{"compound": "C14 ZrAl2", "space_group": "P63/mmc", "method": "r2SCAN", "V/N [Å3/atom]": 17.6}
{"compound": "Sc2Pt10SiGe", "space_group": "I4/mmm", "method": "PBEsol", "V/N [Å3/atom]": 15.6}